Simulation summary

With GGA-PBEsol, we obtain for breithauptite (nickel antimonide) in P63/mmc (+3% uniaxial strain along [0001]) an intrinsic resistivity at 300 K of 8.6 micro-ohm cm.